Calculated properties

HSE06 predicts that MgO6Pt3 [Cmmm, no. 65] has a magnetic moment of 0.00 μB per formula unit.
r2SCAN gives CaRhF6 [R-3m] (remark: another spin order may be lower) a net magnetic moment of 1.00 μB/formula unit.
MS2 gives VO2 [I41/amd] (remark: another spin order may be lower) a total magnetic moment of 1.00 μB per formula unit.
r2SCAN predicts that BaReH9 [P63/mmc] has a magnetic moment of 0.00 μB/formula unit.
LAK gives Fe3MgO4 [Pm-3m, no. 221] (remark: another spin order may be lower) a total spin moment per formula unit of 12.0 μB.
r2SCAN predicts that Rh2ScSi [Cmcm, no. 63] has a net moment per formula unit of 0.00 μB.
r2SCAN predicts that Co2SiTi [P6_3/mmc, no. 194] has a total magnetic moment of 0.00 μB per formula unit.
HSE06 gives Ag2HgS3SeSn [Cm, no. 8] a net magnetic moment per f.u. of 0.00 μ_B.
r2SCAN gives Ca2F18Mn7 [P-1, no. 2] (remark: another spin order may be lower) a net moment of 5.00 μB/formula unit.
r2SCAN gives Pb4Bi2Se7 [R-3m] a total spin moment per formula unit of 0.00 μB.
r2SCAN gives Tl2Bi [P-62m] a total magnetic moment of 0.00 μB per formula unit.
HSE06 predicts that AsCo2LaN [Cmcm, no. 63] (remark: other calculations of this phase find no net moment) has a net magnetisation of 4.25 μB per formula unit.
PBE gives thorium hexaboride [Pm-3m, no. 221] a total spin moment per formula unit of 0.00 μB.
r2SCAN predicts that orthorhombic yttrium nickelate has a net magnetisation of 1.0 μB per formula unit.
LDA gives Co2Cu2NiPt [P4/mmm, no. 123] (remark: another spin order may be lower) a net magnetic moment per f.u. of 3.78 μ_B.
r2SCAN gives YbCo2 [Fd-3m] a magnetic moment per formula unit of 2.99 μB.
r2SCAN gives Ba2Cs2P4Zn3 [P-3m1, no. 164] a magnetic moment of 0.00 μB per formula unit.
r2SCAN gives B2GaIr5Mn2 [P4/mbm, no. 127] a net moment per formula unit of 0.00 μB.
PBE predicts that Mg2Ni3Si Laves phase has a net magnetic moment of 0.00 μB per formula unit.
LDA gives BaRh2 [Fd-3m] (remark: doubtful) a total spin moment of 0.00 μB per formula unit.
rVV10+U gives Gd4P3Sb [Cmmm, no. 65] (remark: another spin order may be lower) a total spin moment of 28.03 μB per formula unit.
r2SCAN+U predicts that MnO6Sm2V [P2_1/c, no. 14] (remark: 4f moments left out) has a magnetic moment per formula unit of 0.00 μB.
r2SCAN predicts that Y2Ni3Ge3Si2 [C2] has a magnetic moment per formula unit of 0.00 μB.
r2SCAN predicts that Gd3O6Y [R-3, no. 148] has a total spin moment per formula unit of 0.00 μB.
r2SCAN+rVV10 predicts that AuGeSe3 [Pbcn] has a total spin moment per formula unit of 0.00 μB.
r2SCAN+rVV10 predicts that BaPdSb [P-6m2, no. 187] has a net magnetic moment per f.u. of 0.00 μ_B.
PBEsol predicts that Pd5Ni [P4/mmm] has a magnetic moment of 2.14 μB/formula unit.
r2SCAN gives N6Th3W [Cmc2_1, no. 36] a magnetic moment of 0.00 μB per formula unit.
vdW-DF2 predicts that Tl-2212 (Tl-2212) has a magnetic moment of 0.00 μB/formula unit.
r2SCAN gives Ag9NO11Si2 [P1, no. 1] a magnetic moment of 0.00 μB per formula unit.
r2SCAN gives BaMgO6ThTi [Pc, no. 7] a magnetic moment per formula unit of 0.00 μB.
r2SCAN+rVV10 predicts that F6Hg2Sn [P-1, no. 2] has a magnetic moment of 0.00 μB per formula unit.